DFT results

LaAgF4 (P4/mmm)
functional: DFT-PBEsol
volume of the conventional unit cell: 93.50 Å³
number of atoms in the cell: 6

tetragonal FePt$_{2}$Cu (I4/mmm)
functional: DFT-r2SCAN
volume of the conventional unit cell: 109.5 Å³
number of atoms in the cell: 8